Ga2SiAs2 [Cm] (temperature: 300, grain: 50) was studied in Boltzmann equation in PET-MAD, on a structure that the potential relaxed and DFT didn't, where its direction-averaged lattice thermal conductivity at 300 K from the phonon BTE with a machine-learning interatomic potential equals 24.70 W/m-K, its largest principal value of the lattice thermal conductivity tensor at 300 K (machine learning interatomic potential, phonon BTE) equals 30.52 W/m-K, its MLIP-BTE phonon thermal conductivity at 300 K, minimised over all directions equals 20.34 W/m-K, its lattice thermal conductivity anisotropy ratio κ_max/κ_min at 300 K (BTE, machine-learned potential) equals 1.50, its average isotopically pure lattice thermal conductivity at 300 K (BTE, machine-learning potential) equals 25.15 W/m-K and its phonon ⟨Γ/ω⟩ at 300 K (MLIP, BTE) equals 0.4 %.
HgGeTeO6 [P312] (temperature: 300) was studied in Boltzmann equation in PET-MAD (on a structure that the potential relaxed and DFT didn't), where its direction-averaged lattice thermal conductivity at 300 K from the phonon BTE with a machine-learning interatomic potential equals 5.00 W/m-K, its largest principal value of the lattice thermal conductivity tensor at 300 K (machine learning interatomic potential, phonon BTE) equals 6.20 W/m-K, its MLIP-BTE phonon thermal conductivity at 300 K, minimised over all directions equals 2.70 W/m-K, its lattice thermal conductivity anisotropy ratio κ_max/κ_min at 300 K (BTE, machine-learned potential) equals 2.32, its average isotopically pure lattice thermal conductivity at 300 K (BTE, machine-learning potential) equals 5.10 W/m-K and its phonon ⟨Γ/ω⟩ at 300 K (MLIP, BTE) equals 1.5 %.
LiBaHfO2N [Cmcm] (temperature: 300) was studied in Boltzmann equation in PET-MAD, on a structure that the potential relaxed and DFT didn't, where its direction-averaged lattice thermal conductivity at 300 K from the phonon BTE with a machine-learning interatomic potential equals 7.62 W/m-K, its average isotopically pure lattice thermal conductivity at 300 K (BTE, machine-learning potential) equals 7.72 W/m-K, its phonon ⟨Γ/ω⟩ at 300 K (MLIP, BTE) equals 2.8 %, its coherence fraction κ_C/κ_L at 300 K (MLIP, BTE) equals 5 %, its τ_4ph⁻¹/τ_tot⁻¹ for heat-carrying phonons at T = 300 K (machine-learned potential, Boltzmann equation) equals 6 % and its MLIP-BTE mean free path Λ_50 at 50% thermal conductivity accumulation at 300 K equals 32.3 nm.
Within Boltzmann equation in PET-MAD, on a structure that the potential relaxed and DFT didn't, AlRhO3 [R3c] (temperature: 300, grain: 20) is found to have a direction-averaged lattice thermal conductivity at 300 K from the phonon BTE with a machine-learning interatomic potential of 35.40 W/m-K, a largest principal value of the lattice thermal conductivity tensor at 300 K (machine learning interatomic potential, phonon BTE) of 36.30 W/m-K, a MLIP-BTE phonon thermal conductivity at 300 K, minimised over all directions of 34.95 W/m-K, a lattice thermal conductivity anisotropy ratio κ_max/κ_min at 300 K (BTE, machine-learned potential) of 1.04, an average isotopically pure lattice thermal conductivity at 300 K (BTE, machine-learning potential) of 35.43 W/m-K and a phonon ⟨Γ/ω⟩ at 300 K (MLIP, BTE) of 0.6 %.